First-principles data

Calculations on Ge$_6$W$_8$Mo$_3$As$_6$Te$_6$Se$_2$S$_{14}$ (No. 143) (temperature: 300) with Boltzmann equation in r2SCAN+rVV10 yield a mean phonon thermal conductivity κ$_{ph}$ at 300 K calculated using r2SCAN with van der Waals corrections of 25.8 W/(m·K), an average phonon linewidth-to-frequency ratio at 300 K from the Boltzmann transport equation with r2SCAN of 0.31 % and an off-diagonal share of the lattice thermal conductivity at 300 K from r2SCAN Boltzmann transport of 2.00 %.
Calculations on B$_2$AsP (No. 115) (temperature: 300) with Boltzmann equation in r2SCAN+rVV10 yield a mean phonon thermal conductivity κ$_{ph}$ at 300 K calculated using r2SCAN with van der Waals corrections of 410.9 W/(m·K), a lattice thermal conductivity along the least conductive direction at 300 K (BTE, r2SCAN) of 340.91 W/(m·K), a κ$_L$,max/κ$_L$,min at 300 K (r2SCAN, BTE) of 1.31, an average phonon linewidth-to-frequency ratio at 300 K from the Boltzmann transport equation with r2SCAN of 0.10 % and an off-diagonal share of the lattice thermal conductivity at 300 K from r2SCAN Boltzmann transport of 0.03 %.
Calculations on CsRbPb$_2$ (No. 142) (temperature: 300) with Boltzmann equation in r2SCAN+rVV10 yield a mean phonon thermal conductivity κ$_{ph}$ at 300 K calculated using r2SCAN with van der Waals corrections of 0.21 W/(m·K), a lattice thermal conductivity along the least conductive direction at 300 K (BTE, r2SCAN) of 0.20 W/(m·K), a κ$_L$,max/κ$_L$,min at 300 K (r2SCAN, BTE) of 1.17, an average phonon linewidth-to-frequency ratio at 300 K from the Boltzmann transport equation with r2SCAN of 6.20 % and an off-diagonal share of the lattice thermal conductivity at 300 K from r2SCAN Boltzmann transport of 33.66 %.
With Boltzmann equation in r2SCAN+rVV10, we obtain for TlCuSe4 (P212121) (temperature: 300) a mean phonon thermal conductivity κ$_{ph}$ at 300 K calculated using r2SCAN with van der Waals corrections of 0.27 W/(m·K), a lattice thermal conductivity along the least conductive direction at 300 K (BTE, r2SCAN) of 0.24 W/(m·K), a κ$_L$,max/κ$_L$,min at 300 K (r2SCAN, BTE) of 1.18, an average phonon linewidth-to-frequency ratio at 300 K from the Boltzmann transport equation with r2SCAN of 5.44 % and an off-diagonal share of the lattice thermal conductivity at 300 K from r2SCAN Boltzmann transport of 39.62 %.